Computed values

monoclinic Al₂GaTe₃ [C2/m] by an optimally tuned hybrid (PBE-based, with a spin-orbit correction) → calculated lowest direct band gap minus fundamental band gap from the optimally tuned hybrid 0.11 eV